DFT results

crystal & symmetry & system & functional & remark & result \\
\hline
Fm-3m YSe(100) on a Pm-3m ScRh3(100) substrate & - & - & r2SCAN+rVV10 & - & work of separation 3.22 J/m2; minimum distance across the interface d_min 2.89 Å; work function of YSe minus that of ScRh3 -1.79 eV \\
intermetallic LaPtSn2 & Cmcm, No. 63 & - & DFT (r2SCAN) & - & La 5d electron count per atom (filled states) 2.2; occupied La 5d band center relative to the Fermi level -2.53 eV; La 4f electron count per atom (filled states) 0.2; occupied La 4f band center relative to the Fermi level -1.77 eV; Pt 5d electron count per atom (filled states) 9.0; occupied Pt 5d band center relative to the Fermi level -3.76 eV \\
(001) Hf3GeO8 surface & I-42m, No. 121 & terminated by 2 O over 2 Hf, from the bulk band edges & DFT (r2SCAN) & - & surface electron affinity (EA) 2.93 eV \\
(001) BaAs2P surface & C2/m, No. 12 & - & r2SCAN+rVV10 & - & surface formation energy 0.75 J/m2 \\
LiCuIn2Te2Se2 & Fmm2 & - & DFT (r2SCAN) & - & average volume per atom 28.3 Å³/atom \\
Zn2BeSeTe2 & P3m1, No. 156 & - & DFT-PBEsol & - & lowest zone-centre optic mode frequency (negative when imaginary) 40.62 1/cm \\
C16H14F3N3O3 & P-1 & - & r2SCAN+rVV10 & - & C 2p electron count per atom (filled states) 2.5; VBM-referenced center of mass of the occupied C 2p partial DOS -5.72 eV; H 1s electron count per atom (filled states) 0.6; VBM-referenced center of mass of the occupied H 1s partial DOS -5.82 eV; O 2p electron count per atom (filled states) 4.7; VBM-referenced center of mass of the occupied O 2p partial DOS -3.82 eV \\
TlOsOCl4 & C2/m, No. 12 & two-dimensional (2D) nanosheet, 1L & DFT (r2SCAN) & doubtful: it includes the strain energy of another functional's geometry & ΔEf -0.91 eV atom⁻¹ \\
NaGeTaO5 & C2/c & - & hybrid DFT (HSE06) & - & theoretical smallest direct gap 5.16 eV; theoretical Eg (with SOC) 5.14 eV; theoretical SOC-corrected minimum direct gap 5.14 eV \\
Ca2Y & P-3m1 & - & DFT (r2SCAN) & - & Ca 3d partial density of states at the Fermi level per eV per Ca atom 0.72; Y 4d partial density of states at the Fermi level per eV per Y atom 1.48 \\
Cu3PdCl8 & C2/m & - & r2SCAN+rVV10 & - & splitting between the top valence band and the next same-spin band 0.03 eV \\
Cd3Se2S & Cc, No. 9 & - & hybrid DFT (HSE06) & - & average volume per atom 27.8 Å³/atom \\
CrLi4SbPo2O12 & P1, No. 1 & - & r2SCAN shifted to the HSE06 gap & - & 589 nm refractive index along an indicatrix axis inclined at 31° to b 3.02; refractive index n for 589 nm light polarised at 35° to the c axis 3.41; n(589 nm) at 38° from the a axis 3.63 \\
Ir2FeGa & P4/mmm & - & DFT (r2SCAN) & - & perceptual lightness L* 77; CIE a* -1; yellowness (b*) -1; CIELAB chroma C* 1 \\
SnHgAg2Se2S2 & Fmm2, No. 42 & - & hybrid DFT (HSE06) & - & theoretical smallest direct gap 0.59 eV; theoretical Eg (with SOC) 0.57 eV; theoretical SOC-corrected minimum direct gap 0.57 eV \\
intermetallic TiV5Mo4 & P4/mmm, No. 123 & - & DFT (r2SCAN) & - & D_calc 7.85 g/cm^3 \\